DFT results

When SrMg2Zn2Ge2 (space group R-3m) is calculated with r²SCAN, the imaginary part of the interband dielectric function at 0.5 eV is 0.66, the imaginary part of the interband dielectric function at 0.75 eV is 14, the imaginary part of the interband dielectric function at 1 eV is 23, the imaginary part of the interband dielectric function at 1.25 eV is 23, the imaginary part of the interband dielectric function at 1.5 eV is 24 and the imaginary part of the interband dielectric function at 2 eV is 25.

We ran r²SCAN+rVV10 with HSE06 band edges on the tetragonal CdAs2(100)/cubic SnTe(111) heterojunction and found that its VBO (CdAs2 relative to SnTe) is -1.00 eV and its CBO (CdAs2 relative to SnTe) is -0.348 eV.

When recoil-free γ-ray resonance absorption by tin-119 in InPt4Sn3Sr2 (space group P-4m2, no. 115) is calculated with r²SCAN, the ⟨δ⟩ relative to CaSnO3 or SnO2 is 1.68 mm/s.

When recoil-free γ-ray resonance absorption by tin-119 in Sn4Zn (space group I4/mmm, no. 139) is calculated with r²SCAN, the δ(Sn) relative to CaSnO3 or SnO2 is 2.54 mm/s, the quadrupole splitting ΔEQ of Sn is -0.09 mm/s, the principal component of the electric field gradient at the tin site is 1.03 ×10²¹ V/m² and the Sn quadrupolar asymmetry parameter ηQ is 0.58.

When Mn6N (space group P-31m, no. 162) (biaxial ε∥ = +1.6%, (0001) plane) is calculated with r²SCAN, the lattice constant a is 4.487 Å, the unit cell dimension c is 4.007 Å, the density is 8.168 g cm⁻³, the mean nearest-neighbor separation is 1.866 Å, the shortest N nearest-neighbour distance is 1.866 Å and the longest N–neighbour distance in the first coordination sphere is 1.866 Å.

When n-type conduction in GeInS3 (space group P-31m, no. 162) is calculated with r²SCAN + spin-orbit coupling, the peak relaxation-time-normalized power factor at 900 K with S at least 100 μV K⁻¹ in absolute value is 9.5 ×10¹⁰ W/(m K² s).

We ran r²SCAN on In2LaPb (space group P4/mmm, no. 123) and found that its E_form is -0.58 eV/atom.

When C2PSbTa4 (space group P-6m2, no. 187) is calculated with r²SCAN, the average QTAIM charge of Ta is 1.56 e, the average QTAIM charge of C is -2.01 e, the average QTAIM charge of Sb is -0.84 e and the average QTAIM charge of P is -1.39 e.

When hole-type charge carriers in In4O12Sn3 (space group P1, no. 1) is calculated with r²SCAN + spin-orbit coupling (remark: The holes are so heavy that they may hop rather than move in bands, which the calculation assumes), the 600 K Seebeck coefficient when doped to 1e+18 carriers per cubic centimeter is 827 uV/K, the 600 K Seebeck coefficient when doped to 1e+19 carriers per cubic centimeter is 628 uV/K, the 600 K Seebeck coefficient when doped to 1e+20 carriers per cubic centimeter is 430 uV/K and the 600 K Seebeck coefficient when doped to 1e+21 carriers per cubic centimeter is 232 uV/K.

When Ba2AgAu4In3 (space group P-4m2) is calculated with r²SCAN, the imaginary part of the interband dielectric function at 0.5 eV is 57, the imaginary part of the interband dielectric function at 0.75 eV is 38, the imaginary part of the interband dielectric function at 1 eV is 33, the imaginary part of the interband dielectric function at 1.25 eV is 27, the imaginary part of the interband dielectric function at 1.5 eV is 23 and the imaginary part of the interband dielectric function at 2 eV is 14.

We ran r²SCAN+rVV10 on BaN4Ti2Zn (space group P4/nmm, no. 129) and found that its atomic volume is 13.8 A^3/atom.

When Ca6NZn2 (space group P21/c, no. 14) is calculated with r²SCAN, the nearest-neighbour bond length d(Ca–N) is 2.40 Å and the nearest-neighbour bond length d(Ca–Zn) is 3.08 Å.